Within r²SCAN+rVV10, RbIF in I4/mmm is found to have a volume of the unit cell of 352.9 Å³ and a number of formula units Z of 4.
ZrTc4Ge2 in P42/mnm was studied in PBEsol, where its unit-cell volume (14 atoms) equals 217.6 Å³ and its volume per atom equals 15.54 Å³.
K2ReNCl4 in P4mm was studied in rev-vdW-DF2, where its conventional cell volume (Z = 1) equals 201.4 Å³.
MgBe2P2 in P-3m1 was studied in r²SCAN, where its cell volume equals 71.25 Å³, its number of formula units Z equals 1 and its volume per atom equals 14.25 Å³.
Within PET-MAD-S 1.6 (machine-learned potential), AgLaNb2O7 in I-4m2 is found to have a cell volume (22 atoms) of 322.2 Å³.
TaCu3 in P4/mmm was studied in r²SCAN, where its volume of the unit cell equals 52.56 Å³, its number of formula units Z equals 1 and its volume per atom equals 13.14 Å³.
Pb3Cd2S5 in R3m was studied in rev-vdW-DF2, where its unit-cell volume (hexagonal axes) equals 802.0 Å³ and its number of atoms in the cell equals 30.
Within r²SCAN, TiNbGaC in R-3m is found to have a unit cell volume (hexagonal axes) of 336.0 Å³ and a number of formula units Z of 6.
AgBiRuO4 in P1 was studied in r²SCAN+rVV10, where its unit-cell volume equals 927.5 Å³ and its number of formula units Z equals 10.
Within WC, YGa2 in P6/mmm is found to have a volume of the unit cell (Z = 1) of 60.97 Å³.
half-Heusler LiMgP in F-43m was studied in PET-OMat-S (machine-learned potential), where its unit cell volume equals 216.5 Å³ and its number of atoms in the cell equals 12.
CuAu-type InGaAs2 was studied in PET-OMat-S (machine-learned potential), where its unit cell volume equals 106.8 Å³ and its number of atoms in the cell equals 4.
Within LDA, Ni4In3Si3 in Pm is found to have a conventional cell volume of 145.1 Å³ and a number of atoms in the cell of 10.
Mg3Zn2Se5 in I-4m2 was studied in r²SCAN, where its unit cell volume equals 496.7 Å³, its number of formula units Z equals 2 and its volume per atom equals 24.84 Å³.
Within LDA, Pb5CdSe3S3 in P4/mmm is found to have a cell volume of 300.2 Å³, a number of atoms in the cell of 12 and a volume per atom of 25.02 Å³.
Cs2Hg2PdCl8 in C2/m was studied in r²SCAN+rVV10, where its unit cell volume equals 749.1 Å³ and its number of formula units Z equals 2.